orthorhombic ThCrS3 in Pnma, no. 62, (001) surface plane, 11.7 Å thin film / HISS (remark: not the ground state; doubtful) / surface ionization energy: 4.45 eV
trigonal CsTlIrF6 in P312, no. 149, 193Ir Mössbauer spectrum / r2SCAN meta-GGA / isomer shift against Ir metal (Ir): -1.85 mm/s